Simulation summary

Task: estimate the r2SCAN+rVV10 result for SnS2 (space group R-3m).
Answer: per-axis rms displacement of Sn atoms from equilibrium at 0 K 0.039 angstrom and per-axis rms displacement of S atoms from equilibrium at 0 K 0.052 angstrom

Q: What does DFT (r2SCAN) give for triclinic Sm₂Zn(SO₄)₂(TeO₃)₂ (space group #2)?
A: The per-axis rms displacement of Sm atoms from equilibrium at 0 K is 0.033 angstrom, the per-axis rms displacement of Zn atoms from equilibrium at 0 K is 0.043 angstrom, the per-axis rms displacement of Te atoms from equilibrium at 0 K is 0.035 angstrom, the per-axis rms displacement of S atoms from equilibrium at 0 K is 0.042 angstrom and the per-axis rms displacement of O atoms from equilibrium at 0 K is 0.062 angstrom.

Q: What does DFT (r2SCAN) give for cubic Nb₆AlTe (space group #200)?
A: The per-axis rms displacement of Nb atoms from equilibrium at 0 K is 0.036 angstrom, the per-axis rms displacement of Al atoms from equilibrium at 0 K is 0.050 angstrom and the per-axis rms displacement of Te atoms from equilibrium at 0 K is 0.032 angstrom.

Q: What does r2SCAN+U give for tetragonal CrGeSbO₆ (space group #102)?
A: The per-axis rms displacement of Cr atoms from equilibrium at 0 K is 0.034 angstrom, the per-axis rms displacement of Ge atoms from equilibrium at 0 K is 0.032 angstrom, the per-axis rms displacement of Sb atoms from equilibrium at 0 K is 0.027 angstrom and the per-axis rms displacement of O atoms from equilibrium at 0 K is 0.050 angstrom.

Q: What does r2SCAN+rVV10 give for orthorhombic AgScZrSe₄ (space group #74)?
A: The per-axis rms displacement of Ag atoms from equilibrium at 0 K is 0.047 angstrom, the per-axis rms displacement of Sc atoms from equilibrium at 0 K is 0.050 angstrom, the per-axis rms displacement of Zr atoms from equilibrium at 0 K is 0.044 angstrom and the per-axis rms displacement of Se atoms from equilibrium at 0 K is 0.043 angstrom.

Q: What does r2SCAN+rVV10 give for HgSbP (space group P3m1)?
A: The per-axis rms displacement of Hg atoms from equilibrium at 0 K is 0.042 angstrom, the per-axis rms displacement of Sb atoms from equilibrium at 0 K is 0.041 angstrom and the per-axis rms displacement of P atoms from equilibrium at 0 K is 0.056 angstrom.